TiTe5 (Cm) / r2SCAN+rVV10 / hole density of states mass: 1.6 m_e / effective density of valence states at 300 K: 4.8e+19 per cm³ / distance to the next valence band: 0.25 eV